* amorphous Te0.58Se0.37As0.05: r²SCAN+rVV10 (remark: a learned potential made the glass) harmonic lattice specific heat CV at 100 K 0.189 J g⁻¹ K⁻¹, harmonic lattice specific heat CV at 150 K 0.210 J g⁻¹ K⁻¹, harmonic lattice specific heat CV at 200 K 0.219 J g⁻¹ K⁻¹, harmonic lattice specific heat CV at 250 K 0.224 J g⁻¹ K⁻¹, harmonic lattice specific heat CV at 300 K 0.227 J g⁻¹ K⁻¹, harmonic lattice specific heat CV at 400 K 0.229 J g⁻¹ K⁻¹